DFT results

When tetragonal LaSc2Mg [P4mm] is calculated with DFT-r2SCAN, the computed band gap Eg is 0.00 eV. We ran DFT-r2SCAN on YAlTeO6 [P-31c] and found that its maximum phonon wavenumber is 792 cm-1, its frequency of the highest longitudinal optical (LO) mode at the Γ point is 792 cm-1, its average phonon frequency is 420 cm-1, its first-moment Debye temperature is 805 K, its max. phononic bandgap width is 15 cm-1 and its vibrational zero-point energy is 78.1 meV/atom. When antisite Ac on the Cs sublattice in monoclinic Cs2Ac2ZrSe6 [C2/m] is calculated with DFT-HSE06 (remark: further charges may be stable), the double donor level (+1/+2) above Ev is 2.29 eV and the double donor level (+1/+2) below Ec is 0.39 eV. We ran r2SCAN + spin-orbit coupling on orthorhombic WMoO6 [Amm2] and found that its valence-band spin splitting is 0.00 meV, its CB spin splitting is 2 meV and its SOC-induced spin-splitting parameter α (conduction band) is 0.18 eV Å.